First-principles data

Crystal; Symmetry; Method; Result
magnesite (MgCO3); R-3c; PET-OMATPES (a learned potential that was trained on r2SCAN), at its own relaxed structure and not DFT's; "unit-cell volume (hexagonal axes) 277.8 Å³; number of formula units Z 6; volume per atom 9.260 Å³"
trigonal F6MgRu; P-31c; r²SCAN; unit cell volume (16 atoms) 194.1 Å³
rock-salt PbSe; Fm-3m; r2SCAN+rVV10; volume of the unit cell (8 atoms) 231.4 Å³
CaPb2Te3; Immm; HSE06; "unit cell volume 408.8 Å³; number of formula units Z 2"